According to PET-OMAD-S (machine-learned potential), Ag2CaPbBr6 in R3 (on the lattice of Na2CaPbBr6) has a lowest optical-branch frequency at the BZ center (negative for an imaginary mode) of 27.52 cm^-1.
At the PBEsol level, PtCuZn4 in No. 12 shows a lowest optical-branch frequency at the BZ center (negative for an imaginary mode) of 83.17 cm^-1, an electron-phonon coupling constant λ of 0.416 and a conduction-electron mean free path at 300 K of 10.78 nm.
At the LDA level, Pb2SnSTe2 in No. 156 (+0.8% (0001) biaxial strain) shows a lowest optical-branch frequency at the BZ center (negative for an imaginary mode) of -36.47 cm^-1.
At the EAM (force field) level, Zr4Al in No. 87 shows a lowest optical-branch frequency at the BZ center (negative for an imaginary mode) of 101.1 cm^-1.